First-principles data

vdW-DF-cx run on ScVBr6 (P-31m) finished: conventional cell volume = 231.0 Å³, number of atoms in the cell = 8
HSE06+D3 run on triclinic C₁₀H₈FNO₂S (P-1, No. 2) finished: conventional cell volume = 477.7 Å³, number of atoms in the cell = 46
DFT (r2SCAN) run on BaLaAlO4 (Imma) finished: conventional cell volume = 441.5 Å³, number of formula units Z = 4
DFT (r2SCAN) run on monoclinic LiBC₃ (Cm, No. 8) finished: conventional cell volume (Z = 2) = 86.00 Å³
DFT (PBEsol) run on Rb2TiCl4Br2 (Imm2) finished: conventional cell volume = 514.6 Å³, number of atoms in the cell = 18, volume per atom = 28.59 Å³
DFT (r2SCAN) run on monoclinic Na₂BiO₃ (sodium bismuth oxide) (C2, No. 5) finished: conventional cell volume = 330.2 Å³, number of formula units Z = 4
DFT (LDA) run on tetragonal V₂Ti₂GeSi (P4mm, No. 99) finished: conventional cell volume = 84.29 Å³, number of formula units Z = 1
PET-OMAD-S (machine-learned potential) run on 2H-CuAlO2 (P63/mmc) finished: conventional cell volume (8 atoms) = 79.37 Å³, volume per atom = 9.921 Å³
DFT (r2SCAN) run on Rh2ZnPdBi8 (Fmmm) finished: conventional cell volume (Z = 4) = 1251 Å³
GFN1-xTB (tight binding) run on WZ InAs finished: conventional cell volume (4 atoms) = 112.4 Å³, volume per atom = 28.11 Å³
DFT (r2SCAN) run on Lu5SbTe5 (C2/m) finished: conventional cell volume = 655.4 Å³, number of formula units Z = 2, volume per atom = 29.79 Å³
DFT (r2SCAN) run on trigonal Mn₃HgSeTe₃ (P3m1, No. 156) (remark: not the ground state) finished: conventional cell volume (Z = 1) = 250.8 Å³
TM run on tetragonal Ga₂B₃N₃P₂ (I-4m2, No. 119) finished: conventional cell volume = 199.6 Å³, number of formula units Z = 2
DFT (r2SCAN) run on orthorhombic Ba₂Zn₂GePb (Amm2, No. 38) finished: conventional cell volume = 364.7 Å³, number of formula units Z = 2
DFT (r2SCAN) run on monoclinic InB₃P₂Sb₂ (C2, No. 5) finished: conventional cell volume (16 atoms) = 284.0 Å³
DFT (PBEsol) run on trigonal ordered Cd₀.₂₅Zn₀.₇₅S (P3m1, No. 156) finished: conventional cell volume = 164.3 Å³, number of atoms in the cell = 8